Calculated properties

Task: estimate the rev-vdW-DF2 result for HgN6 (space group P21/c) (+0.75% biaxial strain in the (100) plane).
Answer: d_max from N to its first coordination shell 1.231 Å and lattice strain perpendicular to the (100) planes -0.942 %